We ran DFT (PBEsol) on InRhHf4 in P4/mmm and found that its unit cell volume (6 atoms) is 119.4 Å³ and its volume per atom is 19.90 Å³.